DFT results

We ran r2SCAN meta-GGA on SrAgCdF6 (space group C2, no. 5) and found that its magnetic moment is 1.00 μB per formula unit.
We ran r2SCAN+rVV10 on CaCo2GeO6 (space group R-3) and found that its magnetic moment is 0.00 μB per formula unit.
When Ba3Cr2O8 (barium chromate(V)) (space group R-3m, no. 166) is calculated with DFT (PBE) (remark: other calculations of this phase find no net moment), the magnetic moment is 2.00 μB per formula unit.
When AlCoRuNi (space group Pmmm) is calculated with WC (remark: another spin order may be lower), the magnetic moment is 2.47 μB per formula unit.